DFT results

At the r²SCAN level, In₆MoO₁₂ (space group R3̄) shows a frequency of the highest polar LO mode of 695 cm-1.
According to r²SCAN+U and HSE06, Ba₂CoO₇Si₂ (space group C2/c) has a frequency of the highest polar LO mode of 1048 cm-1.
At the r²SCAN and r²SCAN+rVV10 level, ordered Hg₀.₂₅Cd₀.₇₅Se (space group Pmn2₁) shows a frequency of the highest polar LO mode of 201 cm-1.
At the r²SCAN and r²SCAN+rVV10 level, hexagonal TeZn (space group P6₃mc) shows a frequency of the highest polar LO mode of 209 cm-1. Measurements on TeZn (phase not stated) find a zone-centre LO phonon of 210 cm⁻¹ (77 K).
According to r²SCAN, AlCa₂InS₅ (space group Cmc2₁) has a frequency of the highest polar LO mode of 525 cm-1.
According to r²SCAN, As₂HfO₇ (space group C2/c) has a frequency of the highest polar LO mode of 1011 cm-1.
At the r²SCAN level, Ba₂IO₄P (space group P2₁/c) shows a frequency of the highest polar LO mode of 1096 cm-1.
At the r²SCAN and r²SCAN+rVV10 level, SbSe₃Si (space group R3̄) shows a frequency of the highest polar LO mode of 421 cm-1.
According to r²SCAN, α-LiNH2 (space group I-4) has a frequency of the highest polar LO mode of 3508 cm-1.
According to r²SCAN, NaMg4(AsO4)3 (space group I-42d) has a frequency of the highest polar LO mode of 909 cm-1.
According to r²SCAN+U and HSE06, GeO₆V₂ (space group P1̄) has a frequency of the highest polar LO mode of 888 cm-1.
At the r²SCAN level, AgGaO₄Pd (space group Imma) shows a frequency of the highest polar LO mode of 642 cm-1.